Simulation summary

* ScCu3Se3 [R-3]: DFT (PBEsol) conventional cell volume (hexagonal axes) 750.6 Å³, number of atoms in the cell 42
* CsAuO [I4/mmm, No. 139]: r2SCAN+D3(BJ)-ATM conventional cell volume (Z = 8) 636.2 Å³, volume per atom 26.51 Å³